Calculations on Tl2CdAs2Te5 (space group R3m, #160) with r2SCANh yield a net magnetic moment of 0.00 μB/formula unit.

With DFT (r2SCAN), we obtain for CaScPt2 (space group P4/mmm, #123) a net magnetic moment of 0.00 μB/formula unit.

With r2SCAN+U, we obtain for V2OF5 (space group P1) a net magnetic moment of 1.00 μB/formula unit.

Calculations on Tl2NpI4Br2 (space group C2/m, #12) with r2SCAN+rVV10 yield a net magnetic moment of 0.00 μB/formula unit.

Calculations on BaTa2O6 (space group Pmma, #51) with hybrid DFT (HSE06) yield a net magnetic moment of 0.00 μB/formula unit.

Calculations on Ti2V2S7Se (space group Pm) with r2SCAN+rVV10 (remark: another spin order may be lower) yield a net magnetic moment of 1.85 μB/formula unit.

With DFT (r2SCAN), we obtain for LiMnO2 (space group Fddd, #70) a net magnetic moment of 0.00 μB/formula unit.

With DFT (LDA), we obtain for LaZnGa (space group Pnma, #62) a net magnetic moment of 0.00 μB/formula unit.

With DFT (r2SCAN), we obtain for SrCaPt2Cd (space group Pnma, #62) a net magnetic moment of 0.00 μB/formula unit.

Calculations on LiEuF3 (space group R-3c, #167) with r2SCAN+rVV10 yield a net magnetic moment of 7.0 μB/formula unit.

With PBEsol+SOC, we obtain for Rb2VCl3F (space group Immm, #71) (remark: not the ground state) a net magnetic moment of 3.00 μB/formula unit.

Calculations on Cs2SbF5 (space group Cm, #8) with DFT (r2SCAN) yield a net magnetic moment of 0.00 μB/formula unit.